Computed values

## Sc$_{2}$InSn$_{3}$ (#141)
r2SCAN results
total magnetic moment per formula unit: 0.00 μB

## FeCo$_{3}$B$_{2}$ (#42)
WC results
total magnetic moment: 5.29 μB per formula unit